Computed values

r2SCAN+rVV10 gives Zn2(CO3)S (P21/c) a magnetic moment of 0.00 μB per formula unit. r2SCAN+rVV10 gives Li2VO3Cl (C2/m) a magnetic moment of 0.00 μB per formula unit.